Computed values

| compound | symmetry | method | result |
|---|---|---|---|
| AlHfZn | I4mm | PBEsol | lowest zone-centre optic mode frequency (negative when imaginary) 132.5 cm-1; basal-plane resistivity due to electron-phonon scattering at 300 K 16.73 μΩ·cm; phonon-limited resistivity along the c axis at 300 K 44.75 μΩ·cm; electron-phonon interaction constant lambda 0.458; electronic mean free path at T = 300 K 5.900 nm |
| Ti3MnIr4 | P4/mmm | r²SCAN | net spin moment 0.7 Bohr magnetons per atom |